First-principles data

According to r²SCAN+rVV10, tetragonal Na2Rb2TeS (space group #99) has an electron mass (in the ab plane) of 0.30 m_e and an electron mass (along c) of 0.26 m_e.
According to DFT-HSE06, monoclinic Sn2CdBaF8 (space group #10) has a theoretical band gap of 3.85 eV.